Calculated properties

| Crystal | Symmetry | Case | Theory | Formation energy [eV/atom] |
|---|---|---|---|---|
| BaCaCuGe2Si | Fmmm | - | r2SCAN | -0.6 |
| FeNiCuGe2 | P3m1 | - | r2SCAN | 0.0 |
| ScZrSe | Cmcm | - | r2SCAN | -1.1 |
| MnRu5Al4 | P4/mmm | - | r2SCAN | -0.6 |
| V2CrRu | Fm-3m | - | r2SCAN | -0.3 |
| MgGaAlSe2TeS | P1 | P1 order with 67% unlike pairs | r2SCAN | -1.0 |
| Li7P | Fm-3m | - | PBEsol | -0.1 |
| BaRu2O6 | P-31m | - | r2SCAN | -1.7 |
| NaCu2TaSe4 | P-42m | - | r2SCAN+rVV10 | -0.7 |
| TiTaRhIr | I-4m2 | - | r2SCAN | -0.7 |
| Pa2U2C3 | C2/m | - | r2SCAN | -0.3 |
| Cs2MgSnTe4 | I-42m | - | r2SCAN-L | -0.9 |